Computed values

[r²SCAN+U] monoclinic Ga₂SnV₄O₁₀F₂ (space group Cm, no. 8) (remark: the magnetic order is undecided): magnetic moment = 4.00 μB/formula unit